Calculations on stephanite (Ag5SbS4) with HSE06 + spin-orbit coupling yield a carrier concentration n = p in the undoped material at 900 K of 5.4e+15 cm^-3.
Calculations on MnNpI6 [P-31m] with r2SCAN+U+rVV10 yield a mass density of 5.38 g/cm^3 and a DFT+SOC formation energy of -0.988 eV per atom.
With DFT (r2SCAN), we obtain for CaRu2Al10 [#63] a DOS at EF of 0.31 per eV per atom.
Calculations on FePt2Cu [#139] with DFT (r2SCAN) yield a magnetic moment per atom of 1.01 μB per atom.
Calculations on Tm2Al3Si2 [#12] with DFT (r2SCAN) (remark: metallic, and in good metals electrons carry most of the heat) yield a ratio of bulk modulus to shear modulus of 1.32, a longitudinal sound velocity of 5.64 km s⁻¹, a transverse sound velocity of 3.46 km s⁻¹, a Debye velocity of 3.82 km s⁻¹, a Debye temperature θD of 432 K and a minimal lattice thermal conductivity (k_min) of 1.0 W/m-K.
Calculations on Ca2MgPt3Al4 [#115] with DFT (r2SCAN) yield an ε″ (interband, 3 eV) of 4.6 and an ε″ (interband, 5 eV) of 5.6.
With r2SCAN+U, we obtain for FrFe(SO4)2 [#147] an energy above the convex hull of 0.0 meV per atom, a mass density of 4.11 g/cm^3 and a DFT+SOC formation energy of -1.782 eV per atom.
With DFT (r2SCAN), we obtain for BaMgRhZn2 [#123] an average QTAIM charge of Ba of 1.19 e, an average QTAIM charge of Mg of 1.22 e, an average QTAIM charge of Rh of -2.09 e and an average QTAIM charge of Zn of -0.16 e.